{"formula": "FeTi4", "sg": "I4/mmm", "xc": "r2SCAN", "energy above hull [meV/atom]": 61, "cohesive energy [eV/atom]": 4.71, "states at Fermi level [per eV per atom]": 0.86, "unenhanced Sommerfeld coefficient [mJ/(mol K²)]": 10.10, "density [g/cm³]": 5.33}
{"formula": "B2CPd2Y", "sg": "I4/mmm", "xc": "r2SCAN", "isochoric heat capacity (50 K) [J/(mol K)]": 28.8, "isochoric heat capacity (100 K) [J/(mol K)]": 63.0, "isochoric heat capacity (200 K) [J/(mol K)]": 102.6, "isochoric heat capacity (298 K) [J/(mol K)]": 119.4, "isochoric heat capacity (600 K) [J/(mol K)]": 138.0, "isochoric heat capacity (1000 K) [J/(mol K)]": 144.6}
{"formula": "MgPd2Pt", "sg": "P4/mmm", "xc": "PBEsol+DMFT", "electronic heat capacity coefficient γ [mJ/(mol K²)]": 7.284}
{"formula": "AuNi2Y3", "sg": "P4/mmm", "xc": "PBEsol+DMFT", "electronic heat capacity coefficient γ [mJ/(mol K²)]": 11.340}